Calculated properties

According to DFT (r2SCAN), Cu6MnTaS8 [P-4m2] has a n(Cu 3d) per atom summed over filled states of 9.6, a copper 3d band centre (filled states only, valence band top at zero) of -2.32 eV, a n(Mn 3d) per atom summed over filled states of 5.6, a manganese 3d band centre (filled states only, valence band top at zero) of -2.97 eV, a n(Ta 5d) per atom summed over filled states of 4.0 and a n(S 3p) per atom summed over filled states of 4.7. At the DFT (PBEsol) level, Na$_{2}$HfAs$_{2}$ [No. 164] (remark: without LO-TO splitting) shows a highest Γ-point phonon frequency of 216 cm^-1. According to DFT (r2SCAN), NaHg$_{5}$ [No. 65] has an average QTAIM atomic volume of Na of 9.9 Å^3 and an average QTAIM atomic volume of Hg of 28.1 Å^3. At the r2SCAN+U level, CuBe$_{3}$AlO$_{5}$ [No. 156] shows an atomic volume of 8.0 Å^3/atom. At the r2SCAN + spin-orbit coupling level, TiMnNiGa [No. 216] shows a Ni orbital moment for magnetization along the c axis of 0.015 μ_B and a nickel orbital moment m$_{orb}$ for S ∥ a of 0.003 μ_B. According to DFT (PBEsol), Lu$_{2}$HfN$_{3}$ [No. 164] has an electronic DOS in a window of about ±0.4 eV centered on the Fermi energy of 0.170 states/eV per atom. At the DFT (r2SCAN) level, BaPt$_{4}$In$_{4}$ [No. 137] shows a free-carrier plasma energy without interband screening of 4.04 eV, a smallest eigenvalue of the unscreened plasma frequency tensor of 3.65 eV, a first (lowest) plasmon energy of 10.71 eV, a localized surface plasmon resonance quality factor −ε$_{1}$/ε$_{2}$ at 633 nm of 0.56, a total solar absorptance of an opaque surface of 35 % and a light transmittance τ$_{v}$ of a 10 nm layer of 32 %. According to r2SCAN+U, RaCu(PO$_{4}$)F [No. 19] (remark: without scattering by spins) has a κ$_{L}$ along a at room temperature (BTE, r2SCAN+U) of 1.57 W m-1 K-1, a b-axis κ$_{L}$ at room temperature from the phonon BTE with r2SCAN+U of 1.97 W m-1 K-1, a κ$_{ph}$ ∥ c (300 K, BTE, r2SCAN with Hubbard U) of 1.77 W m-1 K-1, a r2SCAN+U Boltzmann-transport lattice thermal conductivity κ$_{l}$ along the highest-κ direction at room temperature of 1.97 W m-1 K-1 and an average lattice thermal conductivity of the isotopically pure crystal at room temperature (BTE, r2SCAN+U) of 1.78 W m-1 K-1. According to r2SCAN+rVV10, Ag$_{2}$GeTe$_{3}$ [No. 44] has an elastic shear modulus of 12 GPa and an elastic modulus (E) of 34 GPa. At the DFT (r2SCAN) level, AlGaAs$_{2}$(110) contacted by LuSi shows an interface energy per unit area of 0.26 J m⁻². According to DFT (r2SCAN), Co$_{5}$Ir [No. 38] has a density of states at the Fermi level of 0.80 per eV per atom. At the r2SCAN+rVV10 level, C$_{14}$H$_{15}$NO$_{4}$ [No. 2] shows a ΔE$_{hull}$ of 153 meV per atom, a cohesive energy E$_{c}$ of 4.99 eV atom⁻¹ and a mass density of 1.53 g/cm³. At the DFT (r2SCAN) level, akimotoite (MgSiO3) [R-3] (+0.75% uniaxial strain along [1-100]) shows a static dielectric constant ε$_{0}$ of 9.3. In experiments on unstrained MgSiO3 (phase not stated), the static permittivity is 6 (ceramic, at 1 MHz). According to r2SCAN+U+rVV10, K$_{3}$MgMn$_{2}$Cl$_{9}$ [No. 164] has a magnitude of the Mn quadrupole coupling constant of 0.086 MHz and a highest NQR transition frequency for Mn of 0.026 MHz. According to PET-MAD-S 1.6 (machine-learned potential), LiHfRhSi [No. 216] has a polycrystalline longitudinal elastic wave velocity v$_{l}$ of 4.992 km/s, a polycrystalline transverse sound velocity of 2.544 km/s and a Debye temperature Θ$_{D}$ from the average sound velocity of 349.1 K. At the DFT (r2SCAN) level, ZrTaSn [No. 139] shows a theoretical electronic band gap of 0.00 eV. According to DFT (r2SCAN), Rb$_{6}$CaBr$_{8}$ [No. 148] has a non-SOC r2SCAN band gap of 4.86 eV. According to DFT (r2SCAN), Tl3Sc2US6 [C2/m] has an E(VB) − E(VB−1) in the spin channel of the valence-band maximum of 0.00 eV. At the DFT (r2SCAN) level, VRhAl$_{5}$ [No. 123] shows a V local moment of 1.86 μ_B. According to r2SCAN+rVV10, a CsCl-type caesium iodide(211) slab (terminated by half a plane of CsI, with CsI beneath) has an isotropic surface stress f (tensile positive) of 0.2 N/m. According to DFT (r2SCAN), layered perovskite calcium pyroniobate [No. 4] has an effective hole mass along a direction tilted 11° from the normal to the b–c plane of 6.4 m0, a valence-band hole effective mass at an angle of 11° to c of 11 m0 and a m$_{h}$* along b of 13 m0. At the hybrid DFT (HSE06) level, In2SnO5 [C2/c] shows a formation enthalpy of -1.61 eV atom⁻¹. At the r2SCAN+rVV10 level, CdSnAs$_{2}$ (cadmium tin diarsenide) [No. 55] shows a weighted surface energy of the Wulff shape of 0.51 J m⁻², a dominant facet family's share of the equilibrium crystal shape (ECS) area of 39 %, a degree of flatness of the equilibrium particle shape of 1.72, an elongation of the equilibrium morphology of 1.02, an ECS sphericity of 0.88 and a formation energy ΔE$_{f}$ for a 5 nm crystallite of 0.000 eV atom⁻¹. At the DFT (r2SCAN) level, V$_{6}$CS$_{2}$ [No. 12] shows a free-carrier plasma energy without interband screening of 3.25 eV, a smallest eigenvalue of the unscreened plasma frequency tensor of 2.77 eV, a first (lowest) plasmon energy of 22.99 eV, a localized surface plasmon resonance quality factor −ε$_{1}$/ε$_{2}$ at 633 nm of 0.07, a total solar absorptance of an opaque surface of 38 % and a light transmittance τ$_{v}$ of a 10 nm layer of 18 %. At the DFT (r2SCAN) level, Hf$_{3}$Zr$_{2}$In$_{3}$ [No. 71] shows an electronic DOS in a window of about ±0.2 eV centered on the Fermi energy of 0.709 states/eV per atom, a polycrystalline shear modulus in the Voigt-Reuss-Hill approximation of 48.26 GPa, a Young's modulus (Voigt–Reuss–Hill average) of 125.8 GPa, a Poisson's ratio (Hill) of 0.303, a polycrystalline longitudinal elastic wave velocity v$_{l}$ of 4.115 km/s and a polycrystalline transverse sound velocity of 2.189 km/s. At the DFT (r2SCAN) level, Ti$_{2}$AuGa [No. 123] shows a n(Ti 3d) per atom summed over filled states of 2.9, an occupied Ti 3d band center relative to the Fermi level of -1.81 eV, a n(Au 5d) per atom summed over filled states of 9.6, an occupied Au 5d band center relative to the Fermi level of -5.32 eV, a n(Ga 4s) per atom summed over filled states of 1.1 and an occupied Ga 4s band center relative to the Fermi level of -7.01 eV. At the r2SCAN+rVV10 level, an ordered Na$_{2}$Se$_{0.5}$S$_{0.5}$(101) slab [No. 123] shows a surface energy of 0.34 J m⁻². At the r2SCAN+U level, Li$_{3}$Nb$_{2}$VO$_{6}$ [No. 12] shows a hole effective mass m$_{h}$* at 14° from the (001) normal of 2.0 m0, a m$_{h}$* along b of 2.8 m0 and an effective mass of holes at 14° to the a-axis of 15 m0. At the DFT (r2SCAN) level, SnPbSi [No. 164] shows an electronic DOS in a window of about ±0.2 eV centered on the Fermi energy of 0.180 states/eV per atom. At the r2SCAN shifted to the HSE06 gap level, K2Cr2O7 [C2/c] shows a refractive index in the long-wavelength limit of 1.91, a clamped-ion dielectric permittivity ε(∞) of 3.64, a 589 nm refractive index of 1.98, a Δn(λ → ∞) of 0.086, a Δn at 589 nm of 0.092 and a reciprocal dispersive power of 18. Experimentally, K2Cr2O7 (P-1) has a refractive index of 1.738 (single index listed). According to r2SCAN+rVV10, AgBi$_{2}$SbS$_{5}$ [No. 36] has a Pugh ratio (K/G) of 2.39, a longitudinal sound velocity v$_{L}$ of 3.14 km/s, a sound velocity v$_{T}$ (shear mode) of 1.63 km/s, a mean sound speed of 1.82 km/s, a Θ$_{D}$ of 187 K and a minimum lattice thermal conductivity κ$_{min}$ of 0.42 W m-1 K-1. At the DFT (r2SCAN) level, a C15 ScFe$_{2}$(111) slab (Sc-terminated, with 3 Fe beneath) shows a WF of 2.61 eV.